Compound & Symmetry & Method & Remark & Result \\
\hline
SrCaTi2F10 & C2 & hybrid DFT (HSE06) & - & unit cell volume 443.6 Å³; number of formula units Z 2 \\
TaTi5 & No. 10 & vdW-DF2 & - & unit cell volume 109.0 Å³; number of atoms in the cell 6; volume per atom 18.17 Å³ \\
Ca5DyFeTi5Si6O30 & P1 & r2SCAN+U & - & cell volume (48 atoms) 552.0 Å³; volume per atom 11.50 Å³ \\
BFe & No. 63 & HISS & doubtful & cell volume V (Z = 4) 70.53 Å³ \\
GaGeMn6 & No. 123 & HSEsol & doubtful & unit-cell volume (8 atoms) 124.6 Å³; volume per atom 15.57 Å³ \\
AlLaSe2 & No. 8 & PET-OMat-S (machine-learned potential) & - & conventional cell volume 403.1 Å³; number of formula units Z 4 \\
Fe4GdSc & No. 216 & MACE-MPA-0 (machine-learned potential) & not the ground state & volume of the conventional unit cell 366.3 Å³; number of formula units Z 4 \\
C2HfZr & No. 123 & DFT (r2SCAN) & - & unit-cell volume 51.12 Å³; number of formula units Z 1 \\
MnCo2B & Cmcm & DFT (r2SCAN) & - & volume of the conventional unit cell 156.3 Å³; number of formula units Z 4 \\
AlCuNi2 & No. 139 & MS-B86bl & - & volume of the conventional unit cell 90.41 Å³; number of atoms in the cell 8 \\
CNb2S2 & No. 166 & r2SCAN+rVV10 & - & conventional cell volume (hexagonal axes, Z = 3) 239.4 Å³; volume per atom 15.96 Å³ \\
BrNTi & No. 29 & HSE06+D3 & - & unit-cell volume (Z = 4) 264.8 Å³; volume per atom 22.07 Å³ \\